Simulation summary

compound  space group  method  result  observed
rhombohedral GaS  No. 160  HSE06  electronic permittivity 5.72; refractive index 2.39; birefringence 0.320; reflectance below the gap 0.168; electronic polarisability 6.29 Å³ per formula unit  GaS (P63/mmc): refractive index = 2.715 (at 633 nm); GaS (hexagonal, P63/mmc): electronic permittivity = 6.7 (in the basal plane)
rhombohedral CsLaS<sub>2</sub>  No. 166  HSE06  electronic permittivity 4.32; refractive index 2.08; birefringence 0.143; reflectance below the gap 0.123; electronic polarisability 16.2 Å³ per formula unit  -
cubic Au<sub>3</sub>VSe<sub>4</sub>  No. 215  r2SCAN and r2SCAN+rVV10  electronic permittivity 9.24; ionic permittivity 1.05; refractive index 3.04; birefringence 0.000; reflectance below the gap 0.255; electronic polarisability 36.9 Å³ per formula unit  -
SrCaMgSbP  Cmc21  HSE06  electronic permittivity 7.78; refractive index 2.79; birefringence 0.071; reflectance below the gap 0.223; electronic polarisability 23.4 Å³ per formula unit  -
BaSm2CuO5  Pnma  PBE+D3  electronic permittivity 6.71  -
langasite-type Ca<sub>3</sub>Ga<sub>3</sub>TaSi<sub>2</sub>O<sub>14</sub>  -  r2SCANh  electronic permittivity 3.16  -
hexagonal Hg<sub>3</sub>AsS<sub>4</sub>Cl  No. 186  HSE06  electronic permittivity 6.05; refractive index 2.46; birefringence 0.516; reflectance below the gap 0.178; electronic polarisability 33.9 Å³ per formula unit  -
danburite (CaSi<sub>2</sub>B<sub>2</sub>O<sub>8</sub>)  -  r2SCAN0  electronic permittivity 2.57  -
monoclinic NiC<sub>4</sub>O<sub>4</sub>·4H<sub>2</sub>O  No. 15  HSE06  electronic permittivity 2.64; refractive index 1.62; birefringence 0.269; reflectance below the gap 0.057; electronic polarisability 15.8 Å³ per formula unit  -
orthorhombic Mg<sub>2</sub>OS  No. 59  r2SCAN  electronic permittivity 4.14; ionic permittivity 10.0; refractive index 2.04; birefringence 0.077; reflectance below the gap 0.116; electronic polarisability 6.77 Å³ per formula unit  -
manaksite (KNaMnSi<sub>4</sub>O<sub>10</sub>)  -  r2SCAN+U and HSE06  electronic permittivity 2.37; ionic permittivity 3.67; refractive index 1.54; birefringence 0.020; reflectance below the gap 0.045; electronic polarisability 17.8 Å³ per formula unit  refractive index = 1.557 (at 589 nm, greatest principal value)
rhombohedral LaFeF<sub>6</sub>  No. 148  HSE06, on the structure from r2SCAN+U  electronic permittivity 2.75  -